First-principles data

Compound; Symmetry; Theory; Result
monoclinic PtMgCl6; C2/m; r²SCAN+rVV10; "[101] hole mass 0.94 m₀; [10−1] hole mass 1.6 m₀"
monoclinic Sn2MgSe4; C2/m; r²SCAN+rVV10; "hole effective mass along the b axis 0.27 m₀; m* of holes at 9° from the a-axis 0.78 m₀; m_h* (9° from c*) 1.8 m₀"